DFT results

Task: estimate the rev-vdW-DF2 result for InBN2 (Pmm2).
Answer: unit-cell volume (8 atoms) 100.3 Å³

Task: estimate the r2SCAN+SOC result for BaPtGe3 (I4mm).
Answer: unit-cell volume (Z = 2) 216.1 Å³

Task: estimate the PW91 result for CaAg3 (I4/mmm) (remark: doubtful: it relaxed to a cell whose proportions differ from the given one's by over 8%).
Answer: unit-cell volume (Z = 2) 165.2 Å³

Q: What does r2SCAN meta-GGA give for Hf₃ZrSe₈ (P2/m, #10)?
A: The unit-cell volume is 303.3 Å³, the number of formula units Z is 1 and the volume per atom is 25.27 Å³.

Q: What does r2SCAN meta-GGA give for Mg₂Ru₂Si (C2/c, #15)?
A: The unit-cell volume is 334.6 Å³ and the number of formula units Z is 4.

Q: What does r2SCAN+rVV10 give for SbTe₂F₆ (P1̄, #2)?
A: The unit-cell volume (18 atoms) is 332.8 Å³.

Q: What does r2SCAN meta-GGA give for CrAl₄ (I4/m, #87) (remark: doubtful: it relaxed to a cell whose proportions differ from the given one's by over 8%)?
A: The unit-cell volume (10 atoms) is 149.4 Å³.

Q: What does SevenNet-0 (machine-learned potential) give for MgMn5SSe5 (Cm) (remark: not the ground state)?
A: The unit-cell volume (Z = 2) is 478.3 Å³.

Q: What does DFT (PBEsol) give for ZrTiSi2O8 (P-4m2)?
A: The unit-cell volume is 263.6 Å³ and the number of formula units Z is 1.

Q: What does r2SCAN meta-GGA give for Ba₃In₂Ge₃ (Cmcm, #63)?
A: The unit-cell volume is 993.0 Å³ and the number of formula units Z is 4.

Task: estimate the HSE06 hybrid DFT result for YScZr₆Cu₄ (I4mm, #107).
Answer: unit-cell volume 482.5 Å³, number of atoms in the cell 24 and volume per atom 20.11 Å³

Q: What does r2SCAN+rVV10 give for Tl₂PdAs₄Se₆S₂ (P1̄, #2)?
A: The unit-cell volume (15 atoms) is 391.5 Å³ and the volume per atom is 26.10 Å³.